Simulation summary

We ran HSE06 hybrid DFT on Ca on Al's site next to a vacancy of Al in wurtzite AlN in P63mc (remark: the host may rearrange around Ca_Al–v_Al(-1); Ca_Al–v_Al can rearrange into a lower defect; v_Al can rearrange into a lower defect) and found that its pair binding energy (positive if bound) for Ca_Al[−] + V_Al[0] -> (Ca_Al–V_Al)[−] is 0.42 eV. We ran r2SCAN meta-GGA on a complex of a Zr atom occupying an Y lattice site and a vacancy on the Y sublattice in C-type Y₂O₃ and found that its pair binding energy (positive if bound) for Zr_Y[+] + V_Y[3−] -> (Zr_Y–V_Y)[2−] is 1.07 eV. When Ga on Zr's site next to Hf on Zr's site in monoclinic ZrO2 in P21/c is calculated with PBE0 (remark: the host may rearrange around Ga_Zr–Hf_Zr(+1); the host may rearrange around Ga_Zr(+1)), the pair binding energy (positive if bound) for Ga_Zr[+] + Hf_Zr[0] -> (Ga_Zr–Hf_Zr)[+] is -0.01 eV. When a complex of a Be atom occupying a Ga lattice site and a vacancy on the Ga sublattice in monoclinic Ga₂O₃ is calculated with HSE06 hybrid DFT (remark: Be_Ga–v_Ga can rearrange into a lower defect; the host may rearrange around v_Ga(-2); v_Ga can rearrange into a lower defect), the pair binding energy (positive if bound) for Be_Ga[−] + V_Ga[2−] -> (Be_Ga–V_Ga)[3−] is -0.45 eV. We ran r2SCAN meta-GGA on F on O's site next to a vacancy of O in HfO2 in Pca21 and found that its pair binding energy (positive if bound) for F_O[+] + V_O[2+] -> (F_O–V_O)[3+] is -0.26 eV, its pair binding energy (positive if bound) for F_O[+] + V_O[+] -> (F_O–V_O)[2+] is -0.15 eV, its pair binding energy (positive if bound) for F_O[+] + V_O[0] -> (F_O–V_O)[+] is -0.01 eV, its pair binding energy (positive if bound) for F_O[+] + V_O[−] -> (F_O–V_O)[0] is 0.23 eV, its pair binding energy (positive if bound) for F_O[+] + V_O[2−] -> (F_O–V_O)[−] is 0.46 eV and its pair binding energy (positive if bound) for F_O[−] + V_O[2−] -> (F_O–V_O)[3−] is 0.83 eV. We ran r2SCAN meta-GGA on Al on Si's site next to F on O's site in HfSiO4 in I41/amd (remark: Al_Si–F_O(-2) has rearranged away from the named sites; the host may rearrange around Al_Si–F_O(-2); the host may rearrange around F_O(-1)) and found that its pair binding energy (positive if bound) for Al_Si[−] + F_O[−] -> (Al_Si–F_O)[2−] is -0.71 eV. When B on Ge's site next to interstitial F in zinc-blende SiGe in F-43m (an ordered alloy) is calculated with HSE06 hybrid DFT (remark: B_Ge–F_i(0) can rearrange into a lower defect; B_Ge–F_i can rearrange into a lower defect; F_i(+1) can rearrange into a lower defect; F_i can rearrange into a lower defect), the pair binding energy (positive if bound) for p-type limit, EF = Ev is 0.66 eV. We ran HSE06 hybrid DFT on a complex of substitutional C and a lattice vacancy in Si and found that its pair binding energy (positive if bound) for C_Si[0] + V_Si[+] -> (C_Si–V_Si)[+] is 0.43 eV, its pair binding energy (positive if bound) for C_Si[0] + V_Si[0] -> (C_Si–V_Si)[0] is 0.37 eV and its pair binding energy (positive if bound) for C_Si[0] + V_Si[−] -> (C_Si–V_Si)[−] is 0.49 eV. We ran HSE06 hybrid DFT on C on Al's site next to C on O's site in α-Al2O3 in R-3c (remark: a level of C_Al–C_O may be missing) and found that its pair binding energy (positive if bound) for EF = Ev + Eg/2 is 4.70 eV and its pair binding energy (positive if bound) for neutral pair from neutral constituents is 5.16 eV. When P on N's site next to interstitial N in wurtzite GaN in P63mc is calculated with r2SCAN meta-GGA, the pair binding energy (positive if bound) for P_N[0] + Nᵢ[+] -> (P_N–Nᵢ)[+] is -0.01 eV, the pair binding energy (positive if bound) for P_N[0] + Nᵢ[0] -> (P_N–Nᵢ)[0] is 0.36 eV and the pair binding energy (positive if bound) for P_N[0] + Nᵢ[−] -> (P_N–Nᵢ)[−] is 0.11 eV. We ran HSE06 hybrid DFT on a complex of a vacancy on the Hf sublattice and H at an interstitial site in ordered Hf₀.₅Zr₀.₅O₂ in Pc (ordered alloy structure) (remark: the host may rearrange around v_Hf–H_i(0); the host may rearrange around v_Hf(-1); v_Hf can rearrange into a lower defect) and found that its pair binding energy (positive if bound) for V_Hf[−] + Hᵢ[+] -> (V_Hf–Hᵢ)[0] is 1.48 eV. We ran r2SCAN meta-GGA on a complex of a P atom occupying a C lattice site and a Ti atom occupying a Si lattice site in 4H-SiC in P6₃mc and found that its pair binding energy (positive if bound) for P_C[+] + Ti_Si[0] -> (P_C–Ti_Si)[+] is 0.46 eV and its pair binding energy (positive if bound) for P_C[+] + Ti_Si[−] -> (P_C–Ti_Si)[0] is 1.17 eV.